First-principles data

## AgCo₆Y₁₂ (No. 204)
r²SCAN + SOC results
orbital moment per Y atom (M ∥ a): -0.004 Bohr magnetons
orbital moment per Co atom (M ∥ a): 0.042 Bohr magnetons
orbital moment per Ag atom (M ∥ a): -0.011 Bohr magnetons

## CIPS (CuInP2S6) (Cc), holes
r²SCAN + SOC results
thermopower at 600 K for a doping level of 1e+18 cm⁻³: 730 μV K⁻¹
thermopower at 600 K for a doping level of 1e+19 cm⁻³: 532 μV K⁻¹
thermopower at 600 K for a doping level of 1e+20 cm⁻³: 336 μV K⁻¹
thermopower at 600 K for a doping level of 1e+21 cm⁻³: 154 μV K⁻¹